Li2NbVS4 (space group P-6m2, hexagonal); DFT (LDA); Debye temperature derived from elastic moduli 545.1 K
Ca2SiS4 (space group Pnma); DFT (r2SCAN); second-order elastic constant C44 25.6 GPa; second-order elastic constant C55 24.3 GPa; second-order elastic constant C66 18.5 GPa
CdZn(SeCN)4 (space group I-4, tetragonal); hybrid DFT (HSE06); theoretical VBM–CBM gap 4.19 eV
AlTe (space group P63/mmc, hexagonal), free carriers (electrons); r²SCAN + spin-orbit coupling (remark: The undoped crystal's own electrons and holes change the coefficient by 10 μV/K or more up to 10¹⁸ per cm³ at 900 K, and the second set's often at heavier doping and lower temperature too. Those values hang on the gap, and on giving electrons and holes the same relaxation time. r2SCAN usually makes a gap too narrow. HSE06 gives these bands a gap of 1.38 eV); thermopower at 600 K for a doping level of 1e+18 cm⁻³ -640 uV/K; thermopower at 600 K for a doping level of 1e+19 cm⁻³ -442 uV/K; thermopower at 600 K for a doping level of 1e+20 cm⁻³ -249 uV/K; thermopower at 600 K for a doping level of 1e+21 cm⁻³ -82 uV/K